Calculated properties

## amorphous (In<sub>2</sub>O<sub>3</sub>)<sub>0.22</sub>(ZnO)<sub>0.427</sub>(GeO<sub>2</sub>)<sub>0.354</sub>
r2SCAN+rVV10 results
remark: a learned potential made the glass
density: 5.807 g/cm³
Young's modulus: 97.678 GPa
mean coordination of the cations: 4.904
mean bond length: 2.016 Å
formation energy: -1.723 eV/atom

## Al<sub>2</sub>CS [R-3m]
rev-vdW-DF2 results
density: 2.63 g/cm³
energy above competing phases: -25 meV/atom

## PbCdSTe [P3m1]
DFT-r2SCAN results
density: 5.806 g/cm³
mean distance to the nearest neighbour: 2.773 Å
lattice constant a: 4.265 Å
lattice constant c: 8.703 Å
mean distance from the Pb site to its 4 nearest neighbours: 3.096 Å

## amorphous (Al<sub>2</sub>O<sub>3</sub>)<sub>0.69</sub>(Li<sub>2</sub>O)<sub>0.31</sub>
r2SCAN+rVV10 results
remark: a learned potential made the glass
density: 2.794 g/cm³
Young's modulus: 126.178 GPa
mean coordination of the cations: 4.250
mean bond length: 1.841 Å
formation energy: -3.030 eV/atom